Calculated properties

| crystal | space group | functional | formation enthalpy [eV atom⁻¹] |
|---|---|---|---|
| CdCu2SiTe3S | Pc | PET-MAD-S 1.6+D3(BJ) (machine-learned potential) | -0.30 |